| formula | space group | theory | result |
|---|---|---|---|
| Cs2AlCl5 | P21/c | r2SCAN+rVV10 | unit cell volume 1066 Å³; number of formula units Z 4 |
| B3 BeSe | - | rSCAN | unit cell volume 137.1 Å³; number of formula units Z 4; volume per atom 17.14 Å³ |